[SevenNet-l3i5 (machine-learned potential)] sodium hafnate in No. 15: volume of the conventional unit cell = 364.8 Å³, number of atoms in the cell = 24